rhombohedral CaRuPb<sub>2</sub>O<sub>6</sub> (R3), R3 atomic arrangement with 43% mixed pairs
functional: DFT-HSE06
max. atomic spin moment m<sub>s</sub>: 1.661 μ_B

As2SO6 (P21212)
functional: r²SCAN+rVV10
electron occupation of the 4s subshell per arsenic atom: 1.5
DOS-weighted average of E − E<sub>VBM</sub> over occupied As 4s states: -6.91 eV
electron occupation of the 4p subshell per arsenic atom: 1.6
DOS-weighted average of E − E<sub>VBM</sub> over occupied As 4p states: -4.02 eV
electron occupation of the 3p subshell per sulfur atom: 1.3
DOS-weighted average of E − E<sub>VBM</sub> over occupied S 3p states: -6.53 eV

orthorhombic CdAlON (Pmc2<sub>1</sub>)
functional: DFT-r2SCAN
K<sub>0</sub>: 139 GPa

1T-MnSe2 (P-3m1)
functional: r²SCAN+rVV10
remark: metallic, and in good metals electrons carry most of the heat
B/G: 1.88
longitudinal speed of sound: 3.44 km/s
shear wave velocity: 1.92 km/s
average sound velocity: 2.14 km/s
characteristic Debye temperature Θ: 231 K
minimal lattice thermal conductivity (k<sub>min</sub>): 0.54 W m⁻¹ K⁻¹

Hf<sub>0.53</sub>Zr<sub>0.47</sub>O<sub>1.63</sub>N<sub>0.24</sub> glass
functional: r²SCAN+rVV10
remark: a learned potential made the glass
volumetric mass density: 7.732 g/cm³
Young's modulus: 141.263 GPa
mean number of nearest neighbours around a cation: 6.330
average bond length: 2.125 Å
per-atom formation energy: -3.401 eV atom⁻¹

BaAu3Ga2 (P6/mmm)
functional: AM05
volume per atom: 21.1 Å^3/atom

cubic TaNbMo<sub>2</sub> (Fm-3m)
functional: DFT-r2SCAN
CIELAB lightness: 77
colour parameter a*: 3
colour coordinate b*: -1
chroma C*: 3

tetragonal LaAgOS (P4/nmm), point defect Vac<sub>O</sub>
functional: r²SCAN with HSE06 band edges
remark: further charges may be stable; The perfect crystal gains by a distortion that a defect or a carrier set off in another calculation, so it is probably unstable at 0 K, and these numbers are for the undistorted form
unpaired-electron count n<sub>unp</sub> at a net charge of +2: 0.00
unpaired-electron count n<sub>unp</sub> at a net charge of +1: 1

TaSb<sub>2</sub> (001) [C2/m]/GaN (110) [F-43m] interface
functional: r²SCAN+rVV10
remark: this method failed a lab check: work of separation
work of separation: 2.45 J m-2

monoclinic Ba<sub>2</sub>Pt<sub>2</sub>Sn (C2/c)
functional: DFT-r2SCAN
N(E<sub>F</sub>) with SOC: 0.61 per eV per atom

tetragonal Sc<sub>2</sub>PtAl<sub>4</sub>Si<sub>2</sub> (I4/mmm)
functional: DFT-r2SCAN
D(E) averaged from about 0.2 eV below to about 0.2 eV above E<sub>F</sub>: 0.379 states/eV per atom

interface of Ga<sub>0.1875</sub>In<sub>0.8125</sub>As with GaSb<sub>0.75</sub>As<sub>0.25</sub>, coherently strained to (001)-oriented InP
functional: HSE06+SOC
conduction-band edge of the second layer above that of the first layer: 0.742 eV
valence-band edge of the first layer above that of the second layer: -0.529 eV
calculated energy gap of the first layer: 0.421 eV
calculated energy gap of the second layer: 0.634 eV

MnO(SeO4) (C2/c)
functional: r²SCAN+U
B/G: 1.67
longitudinal speed of sound: 5.94 km/s
shear wave velocity: 3.43 km/s
average sound velocity: 3.81 km/s
characteristic Debye temperature Θ: 495 K
minimal lattice thermal conductivity (k<sub>min</sub>): 1.4 W m⁻¹ K⁻¹

tetragonal MgZn<sub>2</sub>Al<sub>2</sub> (I4/mmm)
functional: DFT-r2SCAN
Drude plasma energy ħΩ_p: 7.06 eV
r.m.s. Fermi speed: 11.8 ×10⁵ m/s
bulk resistivity × electron mean free path: 12.3 ×10⁻¹⁶ Ω m²
lowest plasma frequency ω<sub>p</sub>: 4.32 eV
ω<sub>p</sub>,max: 8.09 eV
figure of merit ρλ along the optimal transport axis: 9.59 ×10⁻¹⁶ Ω m²

BaTiO<sub>3</sub> (110) [P4mm] on top of AlF<sub>3</sub> (10-14) [R-3c]
functional: r²SCAN+rVV10 with HSE06 band edges
valence-band edge of the film above that of the substrate: 4.01 eV
conduction-band edge of the film above that of the substrate: -3.45 eV

monoclinic Ce<sub>3</sub>Th<sub>3</sub>O<sub>11</sub> (Pm)
functional: r²SCAN+U
Drude plasma energy ħΩ_p: 0.30 eV
r.m.s. Fermi speed: 0.25 ×10⁵ m/s
bulk resistivity × electron mean free path: 223 ×10⁻¹⁶ Ω m²
lowest plasma frequency ω<sub>p</sub>: 0.05 eV
ω<sub>p</sub>,max: 0.51 eV
figure of merit ρλ along the optimal transport axis: 82.6 ×10⁻¹⁶ Ω m²